PET-OMat-S (machine-learned potential) predicts that In [I4/mmm, #139] has a unit cell volume (2 atoms) of 55.01 Å³.
LDA predicts that O₉Pb₂SnTi₃ [P4/mmm, #123] has a unit cell volume of 175.1 Å³ and a number of formula units Z of 1.
r2SCAN predicts that As₃Fe₄In₄O₂₀PTh₈ [P4mm, #99] has a unit cell volume (Z = 1) of 656.8 Å³.
rev-vdW-DF2 predicts that L21 GaNi₂Ti has a unit cell volume (Z = 4) of 200.3 Å³ and a volume per atom of 12.52 Å³.